{"formula": "Ti8MnSi2", "sg": "Immm", "xc": "r²SCAN", "average Bader charge of Ti [e]": 0.81, "average Bader charge of Mn [e]": -2.22, "average Bader charge of Si [e]": -2.14}
{"formula": "Rh2Cu5", "sg": "C2/c", "xc": "r²SCAN", "ΔE_f [eV per atom]": 0.06}
{"formula": "Ti2Co2Ga", "sg": "P4/mbm", "xc": "r²SCAN", "size of the Co NMR quadrupolar coupling C_Q [MHz]": 46.9, "highest pure quadrupole resonance frequency of cobalt [MHz]": 9.60, "EFG tensor eigenvalue V_zz for Ga [×10²¹ V/m²]": 7.32, "Ga-site field-gradient asymmetry parameter": 0.00, "size of the Ga NMR quadrupolar coupling C_Q [MHz]": 30.3, "highest pure quadrupole resonance frequency of gallium [MHz]": 15.1}
{"formula": "AsPSe3", "sg": "Ima2", "xc": "r2SCAN+rVV10", "mean Bader atomic volume of arsenic [Å³]": 22.3, "mean Bader atomic volume of phosphorus [Å³]": 19.9, "mean Bader atomic volume of selenium [Å³]": 36.2}
{"formula": "YPdAuZn", "sg": "R3m", "xc": "r²SCAN", "unscreened plasma frequency [eV]": 5.78, "root-mean-square Fermi velocity [×10⁵ m/s]": 6.92, "ρ·λ [×10⁻¹⁶ Ω m²]": 11.3, "minimum plasma energy ħω_p [eV]": 3.97, "largest principal value of ω_p [eV]": 6.50, "ρ × λ (best axis) [×10⁻¹⁶ Ω m²]": 9.32}
{"formula": "tantalum hemicarbide (0001) (anti-CdI2 structure) with a lanthanum(111) overlayer", "xc": "r2SCAN+rVV10", "ideal work of separation (W_sep) [J/m^2]": 2.89, "W_adh (upper limit 2 × metal surface energy) [J/m^2]": 1.70, "Young's contact angle [deg]": 0, "interfacial separation [Å]": 2.81}
{"formula": "TbGaF4", "sg": "Cm", "case": "(010) slab", "xc": "r²SCAN", "surface formation energy [J/m^2]": 0.34}
{"formula": "Na2CoSe2", "sg": "Ibam", "xc": "r²SCAN", "B_0 [GPa]": 31}
{"formula": "Na4NdPu3S8", "sg": "R-3m", "xc": "r²SCAN", "n-type DOS effective mass [m_0]": 15, "effective conduction band density of states (300 K) [cm⁻³]": 1.5e+21, "separation between the lowest conduction band and the next one of the same spin [eV]": 0.00, "exchange splitting between the conduction band minima of the two spin channels [eV]": 0.78, "effective hole mass [m_0]": 45, "valence band DOS mass [m_0]": 16}
{"formula": "CoMn2Se4", "sg": "C2/m", "xc": "r²SCAN", "EFG tensor eigenvalue V_zz for Co [×10²¹ V/m²]": -0.41, "Co-site field-gradient asymmetry parameter": 0.22, "size of the Co NMR quadrupolar coupling C_Q [MHz]": 4.20, "highest pure quadrupole resonance frequency of cobalt [MHz]": 0.896, "EFG tensor eigenvalue V_zz for Mn [×10²¹ V/m²]": -0.70, "Mn-site field-gradient asymmetry parameter": 0.10}
{"formula": "amorphous Fe67Zr20B13", "xc": "r²SCAN", "remark": "a learned potential made the glass; this method failed its lab check", "lattice thermal conductivity at room temperature [W/m-K]": 0.71}
{"formula": "Cu2NiSi", "sg": "P21/m", "xc": "r²SCAN", "shear modulus G [GPa]": 50, "Young's modulus [GPa]": 138}
{"formula": "BaSr2Al2P4", "sg": "C2/m", "xc": "r2SCAN+rVV10", "electron effective mass m* [m_0]": 0.39}
{"formula": "P6/mmm LaZn5(10-10) on Pnma CaTiO3(010)", "xc": "r2SCAN+rVV10", "remark": "this method failed a lab check: work of separation", "separation work [J/m^2]": 1.60}
{"formula": "monoclinic palladium diselenide", "case": "300 K", "xc": "r²SCAN", "κ-weighted median phonon group velocity for transport along the most conductive direction [km/s]": 1.5, "median τ_ph (heat carriers, highest-κ direction) [ps]": 24}
{"formula": "Ag7CrF12", "sg": "R-3", "xc": "r2SCAN+U", "crystallographic density D_x [g/cm^3]": 5.90}
{"formula": "Ca2Ir2Si2C", "sg": "C2/m", "xc": "r²SCAN", "B_0 [GPa]": 112}
{"formula": "Cs3Bi2Cl9 (cesium nonachlorodibismuthate)", "sg": "P-3m1", "xc": "r2SCAN+rVV10", "centre of gravity of the occupied Cl 3p states with respect to the top of the valence band [eV]": -1.95}
{"formula": "PbI2 (lead(II) iodide)", "sg": "P6_3mc", "xc": "r2SCAN+rVV10", "monolayer EA [eV]": 3.67, "single-layer thickness (outermost atoms, center to center) [Å]": 3.77, "layer strain upon isolation from the bulk [%]": 0.0, "center-to-center distance between adjacent layers in the bulk [Å]": 7.06, "minimum interlayer atom–atom distance [Å]": 4.21}
{"formula": "amorphous lanthanum gallium titanium tellurium oxide (Te/(La+Ga+Ti+Te) = 0.31, Ga/(La+Ga+Ti+Te) = 0.1, Ti/(La+Ga+Ti+Te) = 0.05)", "xc": "r²SCAN", "remark": "a learned potential made the glass", "static relative permittivity": 19.305}
{"formula": "LaAcI5", "sg": "P2_1/m", "xc": "r2SCAN+rVV10", "E_above_hull [meV/atom]": 26, "crystal binding energy relative to isolated atoms [eV per atom]": 3.93, "crystallographic density D_x [g/cm^3]": 5.71, "ΔE_f with SOC [eV per atom]": -1.719}
{"formula": "wurtzite aluminum nitride", "case": "pair made of Li replacing Al and Ca replacing Al", "xc": "HSE06", "remark": "the host may rearrange around Ca_Al–Li_Al(+2)", "binding energy of the complex (energy cost of separating the pair) for Fermi level at the valence band maximum [eV]": 0.93}
{"formula": "HfZn2Al", "sg": "P4/mmm", "xc": "r²SCAN", "crystallographic density D_x [g/cm^3]": 8.68, "signed distance to the hull of all other phases (positive above) [meV/atom]": -12, "crystal binding energy relative to isolated atoms [eV per atom]": 3.60, "N(E_F) [per eV per atom]": 0.27}
{"formula": "C29H32N4O4", "sg": "I-4", "xc": "r2SCAN+rVV10", "E_above_hull [meV/atom]": 192, "crystal binding energy relative to isolated atoms [eV per atom]": 4.90, "crystallographic density D_x [g/cm^3]": 1.30}